DFT results

At the PBE level, monoclinic ordered Ga0.5AlIn0.5O3 (space group Cm) shows a conventional cell volume (20 atoms) of 218.9 Å³.
At the BEEF-vdW level, tetragonal SiNbC2 (space group I4_1/amd) shows a conventional cell volume (Z = 4) of 161.4 Å³ and a volume per atom of 10.09 Å³.
At the HSE06 level, Cs2SCl4Br2 (space group I4/mmm) shows a conventional cell volume of 600.1 Å³, a number of formula units Z of 2 and a volume per atom of 33.34 Å³.
At the r2SCAN level, rhombohedral V4MnRu4Sn (space group R-3m) shows a conventional cell volume (hexagonal axes, Z = 3) of 419.1 Å³ and a volume per atom of 13.97 Å³.
At the r2SCAN level, monoclinic Mg3B6C8 (space group P2_1) shows a conventional cell volume (34 atoms) of 326.4 Å³.
At the AM05 level, rhombohedral Hf2Ni3Cu3 (space group R32) shows a conventional cell volume (hexagonal axes, Z = 3) of 314.9 Å³.
At the rev-vdW-DF2 level, NaCaCu2O4 (space group Amm2) shows a conventional cell volume of 198.9 Å³ and a number of formula units Z of 2.
At the PBE level, monoclinic ordered Zr0.5Ti0.5O2 (space group P2/c) shows a conventional cell volume (12 atoms) of 130.3 Å³.
According to r2SCAN, Ba3ScB9O18 (space group P63/m) has a conventional cell volume (62 atoms) of 729.7 Å³ and a volume per atom of 11.77 Å³.
According to r²SCAN+rVV10, triclinic NiFe2V4B7N7Br6Cl8 (space group P1) has a conventional cell volume of 610.8 Å³ and a number of formula units Z of 1.
At the MACE-MPA-0 (machine-learned potential) level, HfZrTi2O8 (space group C222) shows a conventional cell volume of 317.1 Å³ and a number of formula units Z of 2.
At the PBE+D3(BJ) level, trigonal In3Al3N4As2 (space group P3m1) shows a conventional cell volume of 187.2 Å³, a number of formula units Z of 1 and a volume per atom of 15.60 Å³.
According to r2SCAN, orthorhombic Li3RhH4 (space group Cmcm) has a conventional cell volume of 292.8 Å³ and a number of formula units Z of 4.
At the CHGNet 0.3.0 (machine-learned potential) level, matlockite-type BaFBr (space group P4/nmm) shows a conventional cell volume of 158.6 Å³ and a number of atoms in the cell of 6.
According to LDA, full-Heusler Ru2HfSn has a conventional cell volume of 252.8 Å³, a number of formula units Z of 4 and a volume per atom of 15.80 Å³.
According to r²SCANh, tetragonal ZnAl2GeP4 (space group P-42m) has a conventional cell volume of 161.3 Å³ and a number of atoms in the cell of 8.
At the PET-OMAD-S (machine-learned potential) level, rhombohedral ordered Ge0.9Si0.1 (space group R3m) shows a conventional cell volume (hexagonal axes) of 673.9 Å³, a number of atoms in the cell of 30 and a volume per atom of 22.46 Å³.
At the PET-OMat-S (machine-learned potential) level, CoAs (space group P63/mmc) shows a conventional cell volume of 55.56 Å³ and a number of atoms in the cell of 4.
At the r²SCAN+rVV10 level, TiNiSi2 (space group Cmcm) shows a conventional cell volume (Z = 4) of 215.2 Å³.
According to r²SCAN+rVV10, rhombohedral GeSbTe3 (space group R-3) has a conventional cell volume (hexagonal axes, Z = 6) of 981.3 Å³.
At the rSCAN level, diamond cubic silicon shows a conventional cell volume (8 atoms) of 161.1 Å³.
According to r²SCAN+SOC, trigonal BaCaZn2Cd2 (space group P-3m1) has a conventional cell volume of 163.5 Å³, a number of formula units Z of 1 and a volume per atom of 27.25 Å³.
According to r2SCAN, cubic Ac2PdGe (space group Fm-3m) has a conventional cell volume (16 atoms) of 459.2 Å³.
According to r2SCAN, cubic ordered PdAl0.75Ga0.25 (space group Im-3m) has a conventional cell volume of 228.3 Å³ and a number of atoms in the cell of 16.